Sr3Sn2O7 in I4/mmm, #139 / r²SCAN (remark: has imaginary modes) / most imaginary phonon frequency -128 cm-1 / highest phonon frequency 814 cm-1 / highest longitudinal phonon frequency at gamma 778 cm-1
Y6VO12 in R-3 / r²SCAN (remark: has imaginary modes) / most imaginary phonon frequency -54 cm-1
FeP2O6 in C2/c, #15 / r²SCAN+U (remark: has imaginary modes) / most imaginary phonon frequency -17 cm-1 / highest phonon frequency 1369 cm-1 / highest longitudinal phonon frequency at gamma 1355 cm-1
ScPtSn in P-62m, #189 / r²SCAN (remark: has imaginary modes) / most imaginary phonon frequency -49 cm-1 / highest phonon frequency 251 cm-1